At the DFT-r2SCAN level, Cd3HgS3Se in Pm shows a direction-averaged hole mass m$_h$ (harmonic mean) of 0.266 m₀.
According to DFT-r2SCAN, RbAg2(CO3)2 in P-1 has a mean atomic volume of 15.6 Å^3/atom.
At the DFT-PBEsol level, ordered SnS$_{0.6}$Te$_{0.4}$ in Immm shows a frequency of the lowest Γ-point optical mode (negative values denote imaginary frequencies) of -80.76 cm^-1.
According to r²SCAN with HSE06 band edges, a C$_{O}$ center in AlWO$_4$ in C2/m (Wyckoff position 4i (0.39, 0, 0.22), at the chemical potential limit that most favours the defect) (remark: further charges may be stable) has a charge-state 0 formation energy (E$_F$ at the VB maximum) of 3.15 eV.
According to DFT-r2SCAN, Co$_8$N in Fm$\bar{3}$m has a K$_0$ of 221 GPa.
At the DFT-HSE06 level, an Al$_{Ga}$-V$_{Ga}$ pair in wurtzite GaN in P6$_3$mc shows a donor level (0/+) above E$_v$ of 0.71 eV, a donor level (0/+) below E$_c$ of 2.49 eV, an acceptor level (−/0) above E$_v$ of 1.38 eV, an acceptor level (−/0) below E$_c$ of 1.82 eV, a double acceptor level (2−/−) above E$_v$ of 1.81 eV and a double acceptor level (2−/−) below E$_c$ of 1.39 eV.
At the r²SCAN+rVV10 level, LaSAt in R$\bar{3}$m shows a S quadrupolar coupling constant C$_Q$ (absolute value) of 1.21 MHz, a max. NQR freq. (S) of 0.607 MHz, an EFG tensor eigenvalue V$_{zz}$ for At of 3.16 ×10²¹ V/m² and a η of the EFG at At of 0.00.
According to DFT (LDA), N in P63/mmc has a mean atomic volume of 17.8 Å^3/atom.
According to DFT-r2SCAN, Ca$_2$RuGa$_3$ in P6$_3$/mmc has a Ru quadrupolar coupling constant C$_Q$ (absolute value) of 52.0 MHz, a max. NQR freq. (Ru) of 15.6 MHz, an EFG tensor eigenvalue V$_{zz}$ for Ga of -11.1 ×10²¹ V/m², a η of the EFG at Ga of 0.27, a Ga quadrupolar coupling constant C$_Q$ (absolute value) of 45.9 MHz and a max. NQR freq. (Ga) of 23.2 MHz.
At the DFT-r2SCAN level, CuMo$_2$O$_7$ in P2/c shows a m* of holes at 3° from the a-axis of 43 m₀.
At the DFT-HSE06 level, N on O's site in Al2MoO6 in P42/mnm (site 8j at 0.3 0.3 0.33) shows a triple donor level (2+/3+) above E$_v$ of 0.82 eV and a triple donor level (2+/3+) below E$_c$ of 1.39 eV.
At the r²SCAN+rVV10 level, C16H11ClOSe in P-1 shows an energy above the convex hull of 254 meV atom⁻¹, a cohesive energy (E$_{coh}$) of 5.19 eV/atom and a crystal density of 1.73 g/cm³.
At the DFT-r2SCAN level, Zr$_2$NbGa in P4/mmm shows an EFG tensor eigenvalue V$_{zz}$ for Zr of 3.67 ×10²¹ V/m², a η of the EFG at Zr of 0.00, a Zr quadrupolar coupling constant C$_Q$ (absolute value) of 15.6 MHz, a max. NQR freq. (Zr) of 4.69 MHz, an EFG tensor eigenvalue V$_{zz}$ for Nb of 5.86 ×10²¹ V/m² and a η of the EFG at Nb of 0.00.
At the r²SCAN with spin–orbit coupling level, holes in InSnSe3 in P-1 (remark: The undoped crystal's own electrons and holes change the coefficient by 10 μV/K or more up to 10²¹ per cm³ at 300 K, up to 10²¹ at 600 K and up to 10²¹ at 900 K, and the second set's often at heavier doping and lower temperature too. Those values, of which some even have their sign reversed, hang on the overlap, and on giving electrons and holes the same relaxation time. r2SCAN can close a real gap. HSE06 gives these bands no gap) shows a maximum PF/τ at 300 K of 0.0022 ×10¹⁰ W/(m K² s), a maximum PF/τ at 600 K of 0.013 ×10¹⁰ W/(m K² s) and a maximum PF/τ at 900 K of 0.014 ×10¹⁰ W/(m K² s).
According to r²SCAN+rVV10, C11H11BrN2O2 in P21 has an average Bader volume per C atom of 9.5 Å3, an average Bader volume per H atom of 6.0 Å3, an average Bader volume per O atom of 15.8 Å3, an average Bader volume per N atom of 10.0 Å3 and an average Bader volume per Br atom of 36.2 Å3.
At the DFT-r2SCAN level, a (10$\bar{1}$0) thin film of MgCd$_2$S$_3$ (~10 Å thick ({211} of the parent cubic lattice)) shows a calculated bandgap energy of 0.87 eV.